DFT results

Crystal; Space group; Method; Result
nickel disilicide (NiSi2); Fm-3m, No. 225; GGA-PBEsol; "cell volume V (Z = 4) 156.6 Å³; volume per atom 13.05 Å³"
HfMoAl; Amm2, No. 38; r2SCAN meta-GGA; "cell volume V 420.2 Å³; number of formula units Z 8"